Calculated properties

HgI<sub>3</sub> [C2, no. 5] by HSE => calculated energy band gap 2.40 eV
LaMoN<sub>3</sub> [Pm, no. 6] by HSE => calculated energy band gap 0.96 eV
zinc oxide [I4/m, no. 87] by LDA => calculated energy band gap 1.09 eV [observed: ZnO (P63mc): band gap 3.4 eV (298 K)]
Ba3Ag2Au3 [Cmcm] by r²SCAN => calculated energy band gap 0.00 eV